Calculated properties

When K5Cl3Br2 (Immm, #71) is calculated with PBEsol, the cell volume V is 647.4 Å³ and the number of formula units Z is 2. When Ga4InAs5 (Imm2, #44) is calculated with AM05, the cell volume V is 487.4 Å³ and the number of atoms in the cell is 20. When MgYAg2 (P4/mmm) is calculated with PBEsol, the cell volume V is 81.98 Å³, the number of atoms in the cell is 4 and the volume per atom is 20.49 Å³. We ran PET-MAD-S 1.6+D3(BJ) (machine-learned potential) on Mo4Se5S3 (Cm, #8) and found that its cell volume V (24 atoms) is 473.3 Å³ and its volume per atom is 19.72 Å³. When vanadium diphosphide (VP2) (C2/m, #12) is calculated with r²SCAN, the cell volume V (Z = 4) is 163.6 Å³. When Ge3Si (P-3m1, #164) is calculated with PBEsol, the cell volume V is 175.9 Å³ and the number of formula units Z is 2. We ran r²SCAN on W4Si3 (P4/nmm, #129) and found that its cell volume V is 999.6 Å³, its number of formula units Z is 10 and its volume per atom is 14.28 Å³. We ran PBEsol on AlIn3YN5 (Imm2, #44) and found that its cell volume V (20 atoms) is 295.7 Å³.